1. orthorhombic CaPtZn3(110) surface (Cmcm, orthorhombic), 10.3 Å film: HSE06 (remark: doubtful: it includes the strain energy of another functional's geometry) surface energy σ 0.9 J/m^2
2. Sr2NF (Fd-3m), Sr vacancy: r²SCAN with HSE06 band edges emission bandwidth at 300 K for electron capture by a center of charge -1 0.46 eV
3. K4UO2(PO4)2 (P42/nmc): r2SCAN enthalpy of formation -2.7 eV atom⁻¹
4. Hf3Ga3Al (Cmcm): r2SCAN DOS at the Fermi level (SOC included) 0.45 per eV per atom
5. orthorhombic Sc2SbSe(100) surface (Pnma, orthorhombic), terminated by Sb (out of SbSe) over Sc, Sc, Se (out of SbSe), SbSe, Sc, Sc, Sc, Sc, SbSe and SbSe: r2SCAN perpendicular relaxation of the outermost antimony atoms away from the slab's central plane -0.13 Å
6. monoclinic BaWN3 (P2_1/c, monoclinic): r2SCAN occupation n_5p per Ba atom 6.0, barycentre of the filled part of the Ba 5p band referenced to the valence band edge E_v -12.52 eV, occupation n_5d per W atom 3.7, barycentre of the filled part of the W 5d band referenced to the valence band edge E_v -4.24 eV, occupation n_2p per N atom 4.0, barycentre of the filled part of the N 2p band referenced to the valence band edge E_v -3.45 eV
7. C14H20Se4 (P21/c): r²SCAN+rVV10 n-type DOS effective mass 4.0 m_e, effective DOS N_c (T = 300 K) 2e+20 per cm³, splitting between the lowest and second-lowest conduction bands 0.00 eV, effective mass of a hole (m*_h) 4.3 m_e, density-of-states mass m_d* for holes 6.2 m_e, hole effective density of states (Nv) at 300 K 3.8e+20 per cm³
8. rhombohedral K2Na2HgSb2 (R-3m, rhombohedral): r²SCAN+rVV10 m_e* in the ab plane 0.42 m_e, m_e* along c 0.28 m_e